| Crystal | Space group | Method | Bulk modulus [GPa] |
|---|---|---|---|
| CrRh7 | Fm-3m | r2SCAN | 258 |